Calculated properties

1. Tb4GeSi3 (Pmm2), gap: HSE06, wavelength: 365, period: 100, width: 30, height: 225: r2SCAN, with independent particles real part of the film's complex refractive index at 365 nm 2.96, extinction coefficient k of the film at 365 nm 2.44
2. cubic Lu2AgHg (Fm-3m), gap: HSE06, wavelength: 365, period: 100, width: 30, height: 150: PBEsol, with independent particles real part of the film's complex refractive index at 365 nm 2.23, extinction coefficient k of the film at 365 nm 2.12